compound	space group	functional	result
MoNi2ZnP3	Pm	r2SCAN+rVV10	cell volume V (Z = 2) 192.2 Å³; volume per atom 13.73 Å³
AlGa3Se4F4	P3m1	PET-MAD-S 1.6+D3(BJ) (machine-learned potential)	unit-cell volume 255.7 Å³; number of atoms in the cell 12
Cs2Bi2ZnS5	Pnma	r2SCAN+rVV10	unit cell volume 1174 Å³; number of atoms in the cell 40
ZrPtSe4	P-3m1	PBE+D3(BJ)	unit cell volume (Z = 1) 133.4 Å³; volume per atom 22.23 Å³
Cu5NiSn2	Amm2	DFT-PBEsol	volume of the conventional unit cell (16 atoms) 217.3 Å³
Sn2Te3	R-3m	DFT-PBEsol	unit cell volume (hexagonal axes) 925.1 Å³; number of atoms in the cell 30
Ba2CaTe3	P-3m1	PET-OMAD-S (machine-learned potential)	unit cell volume (Z = 1) 228.4 Å³
BaIn2BiSb	P2/m	r2SCAN+rVV10	volume of the unit cell (10 atoms) 360.4 Å³
CuCl2 (copper(II) chloride)	Pnnm	r2SCAN+rVV10	volume of the conventional unit cell (6 atoms) 126.1 Å³
Ba3Nb2SnO9	P-3m1	SevenNet-0 (machine-learned potential)	unit cell volume (Z = 1) 219.7 Å³
zinc-blende InP	F-43m	PET-OMAD-S (machine-learned potential)	unit cell volume 203.4 Å³; number of atoms in the cell 8
MgHCl	Pnma	DFT-r2SCAN	unit cell volume (12 atoms) 203.6 Å³
W3Si4	I4/mmm	MS0	cell volume V (14 atoms) 191.5 Å³
ScInTe3	Cmc2_1	rev-vdW-DF2	cell volume (Z = 4) 656.1 Å³
FeB-type MnB	Pnma	MACE-MPA-0 (machine-learned potential)	unit-cell volume 63.77 Å³; number of formula units Z 4
zinc-blende SiGe	F-43m	GFN1-xTB (tight binding)	unit cell volume 185.1 Å³; number of formula units Z 4
CeAl2N3	Cmc2_1	r2SCANh	unit-cell volume (24 atoms) 310.8 Å³
AgPO3 (silver metaphosphate)	C2/m	DFT-PBEsol	unit cell volume 216.6 Å³; number of formula units Z 4; volume per atom 10.83 Å³
SnO2 (tin dioxide)	P3_221	DFT-PBEsol	conventional cell volume (Z = 3) 148.1 Å³
BaSnO3 (barium stannate)	R-3	r2SCAN+D3(BJ)-ATM	unit cell volume (hexagonal axes, 30 atoms) 481.6 Å³; volume per atom 16.05 Å³
Au3Ag	I4/mmm	r2SCAN+SOC	cell volume V (Z = 2) 138.4 Å³
cubic double perovskite Ba2ScTaO6	-	DFT (LDA)	volume of the unit cell (Z = 4) 538.2 Å³
BaGa4Se7	Pc	optB88-vdW	unit cell volume 648.5 Å³; number of formula units Z 2
Ba2Ir	Cmcm	DFT-PBE	unit cell volume (Z = 4) 493.1 Å³